{"formula": "Au5Si", "sg": "Cm", "xc": "r2SCAN meta-GGA", "average Bader volume of Au [Å3]": 18.9, "average Bader volume of Si [Å3]": 10.9}
{"formula": "CaTiIr2Ga", "sg": "I-4m2", "xc": "r2SCAN meta-GGA", "average Bader volume of Ca [Å3]": 13.2, "average Bader volume of Ti [Å3]": 10.6, "average Bader volume of Ir [Å3]": 27.2, "average Bader volume of Ga [Å3]": 14.7}
{"formula": "Sc3RhIr2", "sg": "P4/mmm", "xc": "r2SCAN meta-GGA", "average Bader volume of Sc [Å3]": 9.6, "average Bader volume of Rh [Å3]": 22.4, "average Bader volume of Ir [Å3]": 24.0}
{"formula": "BaCoRuO6", "sg": "P312", "xc": "r2SCAN+U", "average Bader volume of Ba [Å3]": 25.1, "average Bader volume of Co [Å3]": 6.9, "average Bader volume of Ru [Å3]": 9.2, "average Bader volume of O [Å3]": 13.9}
{"formula": "Li6NBr2Cl", "sg": "I4/m", "xc": "r2SCAN meta-GGA", "average Bader volume of Li [Å3]": 3.8, "average Bader volume of N [Å3]": 28.1, "average Bader volume of Br [Å3]": 40.8, "average Bader volume of Cl [Å3]": 33.4}
{"formula": "LaScPd4", "sg": "Cmcm", "xc": "r2SCAN meta-GGA", "average Bader volume of La [Å3]": 22.8, "average Bader volume of Sc [Å3]": 10.6, "average Bader volume of Pd [Å3]": 20.3}
{"formula": "C6H19N4O7P", "sg": "P2_1", "xc": "r2SCAN+rVV10", "average Bader volume of C [Å3]": 6.5, "average Bader volume of H [Å3]": 3.7, "average Bader volume of P [Å3]": 2.9, "average Bader volume of O [Å3]": 17.4, "average Bader volume of N [Å3]": 14.8}
{"formula": "Ca2MgBi2", "sg": "P2_1/c", "xc": "r2SCAN+rVV10", "average Bader volume of Ca [Å3]": 16.3, "average Bader volume of Mg [Å3]": 7.9, "average Bader volume of Bi [Å3]": 57.8}
{"formula": "HfIn", "sg": "C2/m", "xc": "r2SCAN meta-GGA", "average Bader volume of Hf [Å3]": 19.3, "average Bader volume of In [Å3]": 24.4}
{"formula": "KAgCrBr6", "sg": "P312", "xc": "r2SCAN+U+rVV10", "average Bader volume of K [Å3]": 21.8, "average Bader volume of Ag [Å3]": 17.9, "average Bader volume of Cr [Å3]": 10.1, "average Bader volume of Br [Å3]": 37.2}
{"formula": "Pd6PtIn", "sg": "C2/m", "xc": "r2SCAN meta-GGA", "average Bader volume of Pd [Å3]": 15.4, "average Bader volume of Pt [Å3]": 17.2, "average Bader volume of In [Å3]": 14.2}
{"formula": "SrNiSn2", "sg": "Pnma", "xc": "r2SCAN meta-GGA", "average Bader volume of Sr [Å3]": 20.2, "average Bader volume of Ni [Å3]": 18.1, "average Bader volume of Sn [Å3]": 30.6}